Calculated properties

According to PET-MAD, harmonic, on a structure that the potential relaxed and DFT didn't, PtIrBr7 (P21/c) has a MLIP ratio of the top to the bottom of the first phonon gap (1 if gapless) of 1.19, a ZPE (MLIP) of 24.6 meV per atom and a MLIP vibrational entropy S_vib at 298 K of 370.8 J/(mol K).

At the r²SCAN level, Ni3Rh3Pt (R-3) shows a hull distance of 51 meV per atom, a cohesive energy of 5.14 eV per atom, a DOS at EF of 1.14 per eV per atom, a bare electronic specific heat coefficient γ of 18.76 mJ/(mol K²), a density of 12.56 g cm⁻³ and a spin-orbit-corrected formation energy per atom of -0.001 eV per atom.